Calculated properties

| Formula | Symmetry | System | Functional | Result |
|---|---|---|---|---|
| osmium tetraoxide | I4̄2m | at 6 GPa | HSE06+BSE | energy of the first bright exciton 3.394 eV |
| PdSeO4 | C2/c | +3.6% uniaxial strain along [100] | HSE06+BSE | energy of the first bright exciton 2.864 eV |
| C₆Br₄O₆Ru₂ | C2/m | +3.6% shear strain between [100] and [010] | HSE06+BSE | energy of the first bright exciton 2.328 eV |
| Cs2NaCoC6N6 | Fm-3m | +3.6% biaxial strain in the (001) plane, other dimensions held | HSE06+BSE | energy of the first bright exciton 5.543 eV; n at 589 nm including e–h interaction 1.602 |